superfluorous phase B (Mg10Si3O14F4) was studied in hybrid DFT (HSE06), where its calculated energy band gap equals 7.0 eV.